First-principles data

When Sr₂H₃F (Pmc2₁, no. 26) is calculated with r²SCAN, the E_above_hull is 22 meV per atom, the cohesion energy is 3.45 eV/atom and the density is 3.77 g cm⁻³.
When CmHSe (P6̄m2, no. 187) is calculated with r²SCAN, the E_above_hull is 0.0 meV per atom, the cohesion energy is 4.44 eV/atom, the density is 10.18 g cm⁻³, the total moment μ_tot is 0.00 μB per formula unit and the ΔHf (incl. SOC) is -1.541 eV/atom.
When CsCaHfF7 (Cmcm) is calculated with r²SCAN, the E_above_hull is 0.0 meV per atom, the cohesion energy is 5.52 eV/atom, the density is 4.78 g cm⁻³ and the ΔHf (incl. SOC) is -3.988 eV/atom.
We ran r²SCAN on MoW₃Cu₄O₁₆ (P1, no. 1) and found that its E_above_hull is 4 meV per atom, its cohesion energy is 5.53 eV/atom, its density is 7.20 g cm⁻³ and its ΔHf (incl. SOC) is -1.751 eV/atom.